DFT results

the (021) Y3Sr2Te6 surface (C2/m, No. 12) was studied in r2SCAN+rVV10, where its work function equals 3.1 eV.